DFT results

Q: What does r²SCAN+rVV10 give for amorphous aluminum-titanium-oxygen (25 at.% Al, 12.5 at.% Ti and 62.5 at.% O) (remark: a learned potential made the glass; this method failed its lab check; its conductivities tend to be low)?
A: The κ_AF(100 K) is 0.539 W/(m·K), the κ_AF(150 K) is 0.847 W/(m·K), the κ_AF(200 K) is 1.08 W/(m·K), the κ_AF(250 K) is 1.26 W/(m·K), the κ_AF(400 K) is 1.55 W/(m·K) and the κ_AF(500 K) is 1.65 W/(m·K).

Task: estimate the r²SCAN+rVV10 result for tetragonal Ca2 Cl7 Rb3 (I4/mmm).
Answer: computed bandgap 5.60 eV

Task: estimate the r2SCAN meta-GGA result for trigonal Cd1 Li1 Pd1 (P3m1).
Answer: computed bandgap 0.00 eV

Task: estimate the r2SCAN meta-GGA result for tetragonal Ca1 Co1 P1 Zn1 (P4/nmm).
Answer: intraband plasma frequency 5.13 eV, Fermi velocity v_F (rms) 6.55 ×10⁵ m/s, electrical resistivity times electron MFP 14.3 ×10⁻¹⁶ Ω m², ħω_p,min 2.33 eV, maximum plasma energy ħω_p 6.06 eV and best-axis ρλ 10.7 ×10⁻¹⁶ Ω m²

Task: estimate the PET-MAD-S 1.6+D3(BJ) (machine-learned potential) result for rhombohedral F6 Pd1 Sr1 (R-3) (remark: without LO-TO splitting).
Answer: highest Γ-point phonon frequency 591 cm-1

Task: estimate the r2SCAN meta-GGA result for orthorhombic Ir1 Mo1 V6 (Amm2).
Answer: stiffness coefficient c11 335 GPa, stiffness coefficient c12 152 GPa, stiffness coefficient c13 217 GPa, stiffness coefficient c22 383 GPa, stiffness coefficient c23 158 GPa and stiffness coefficient c33 343 GPa

Task: estimate the r2SCAN meta-GGA result for hexagonal As4 Ca1 Mn6 (P-6m2).
Answer: bulk modulus B 65 GPa

Task: estimate the r2SCAN meta-GGA result for rhombohedral Na1 S2 Sc1 (R-3m).
Answer: strongest IR peak position 224 cm-1, maximum IR mode intensity 1787 km/mol, ΣI_IR 2141 km/mol and ω_LO,max 386 cm-1

Q: What does r²SCAN+rVV10 with HSE06 band edges give for Se(i) in monoclinic In2 Se1 Te2 (Cc) (under the most favorable growth conditions for the defect)?
A: The formation energy at the VBM for charge state 0 is 1.29 eV, the formation energy at the VBM for charge state -1 is 3.24 eV and the formation energy at the VBM for charge state -2 is 4.67 eV.

Task: estimate the HSE06 + SOC result for holes in Ba3(BO3)P (P63/mmc).
Answer: max. power factor/τ (T = 300 K) 26 ×10¹⁰ W/(m K² s), max. power factor/τ (T = 600 K) 41 ×10¹⁰ W/(m K² s) and max. power factor/τ (T = 900 K) 46 ×10¹⁰ W/(m K² s)

Q: What does r²SCAN+rVV10 give for orthorhombic Bi1 Se4 Sr2 (Pbam)?
A: The Bi 6s electron count per atom (filled states) is 1.9, the DOS-weighted average of E − E_F over occupied Bi 6s states is -10.46 eV, the Bi 6p electron count per atom (filled states) is 2.3, the Se 4p electron count per atom (filled states) is 5.0 and the DOS-weighted average of E − E_F over occupied Se 4p states is -1.75 eV.

Task: estimate the r2SCAN meta-GGA result for orthorhombic Co7 Fe1 (Fmmm).
Answer: volume 10.9 Å^3/atom

Q: What does r²SCAN+rVV10 give for NiTe2/1L-WS2?
A: The work per unit area to rigidly separate the interface is 0.299 J/m^2, the interlayer distance is 3.487 Å, the work function Φ of the contact is 4.665 eV and the sheet-induced vacuum level shift is 0.011 eV.

Task: estimate the r2SCAN meta-GGA result for tetragonal As4 Ca2 Cu1 Pt3 (P-4m2).
Answer: magnitude of C_Q(Cu) 0.352 MHz and highest Cu NQR frequency 0.176 MHz

Q: What does HSE06 hybrid DFT give for rhombohedral Bi1 O3 Sc1 (R3c)?
A: The computed E_g (direct) is 4.36 eV.

Task: estimate the r2SCAN meta-GGA result for monoclinic Pd2 Sc3 Si4 (C2/m) (remark: metallic, and in good metals electrons carry most of the heat).
Answer: Pugh's ratio B/G 2.10, longitudinal sound velocity v_L 6.36 km s⁻¹, v_t 3.43 km s⁻¹, average speed of sound 3.83 km s⁻¹, Debye temperature θ_D 446 K and minimal lattice thermal conductivity (k_min) 1.1 W/(m·K)

Q: What does HSE06 hybrid DFT give for Ta2VO6 (P42/mnm)?
A: The maximum absolute local magnetic moment on V (atomic-sphere integration) is 2.17 μ_B.

Q: What does r²SCAN+U give for triclinic O9 Pa1 Sr3 V2 (P1) (remark: Some of its fitted couplings may be false, so none of these values can be relied on)?
A: The Curie–Weiss θ is 123 K.

Task: estimate the HSE06 hybrid DFT result for O(i) in triclinic CaGe2O5 (remark: further charges may be stable).
Answer: transition level ε(0/2−) measured from the VBM 2.92 eV and transition level ε(0/2−) measured down from the CBM 1.70 eV

Q: What does r²SCAN with HSE06 band edges give for Cu(i) in c-BN?
A: The zero-phonon line (ZPL) for hole capture at q = 0 is 4.57 eV, the lattice reorganization energy λ (h⁺ capture, initial q = 0) is 1.22 eV, the average phonon energy for hole capture in charge state 0 is 94 meV, the classical energy barrier for hole capture by multiphonon emission at charge 0 is 2.31 eV, the PL peak position for radiative hole capture by the 0 charge state is 3.35 eV and the 300 K emission peak width (FWHM) for capture of a VBM hole by the 0 charge state is 0.82 eV.

Q: What does r²SCAN+rVV10 give for the MgO(001)–Cu(111) interface?
A: The interfacial distance is 2.55 Å.

Q: What does r²SCAN+rVV10 give for monoclinic Ga2 Hf1 S6 Zn1 (C2/c)?
A: The net magnetic moment μ is 0.00 Bohr magnetons per atom.

Q: What does r2SCAN meta-GGA give for orthorhombic Fe1 P1 V1 (Pnma)?
A: The percent expansion of the a axis for 1% volume expansion is 0.29, the relative change in lattice constant b (%) for a volume expansion of 1% is 0.46 and the percentage change in lattice constant c for a volume change of 1% is 0.25.

Q: What does r2SCAN meta-GGA give for monoclinic Al11 Ca1 Pt1 (C2/m) (remark: metallic, and in good metals electrons carry most of the heat)?
A: The Pugh's ratio B/G is 2.42, the longitudinal sound velocity v_L is 5.91 km s⁻¹, the v_t is 3.05 km s⁻¹, the average speed of sound is 3.42 km s⁻¹, the Debye temperature θ_D is 395 K and the minimal lattice thermal conductivity (k_min) is 1.0 W/(m·K).